DFT results

r2SCAN+rVV10 run on orthorhombic ZnGaAsS in Pca2_1, (010) surface, against: water finished: surface semilocal ionisation energy = 5.40 eV, surface semilocal electron affinity = 3.40 eV
r2SCAN+rVV10 run on monoclinic GeSiSe3 in P2_1/c, (100) surface finished: surface semilocal ionisation energy = 4.73 eV, surface semilocal electron affinity = 3.59 eV
r2SCAN+rVV10 run on orthorhombic Na2SO4 in Fddd, (001) surface (remark: about 2.2 eV less on a face of like energy) finished: surface semilocal ionisation energy = 7.54 eV, surface semilocal electron affinity = 1.54 eV
r2SCAN+rVV10 run on orthorhombic CuCdGaS3 in C222_1, (130) surface finished: surface semilocal ionisation energy = 5.32 eV, surface semilocal electron affinity = 4.22 eV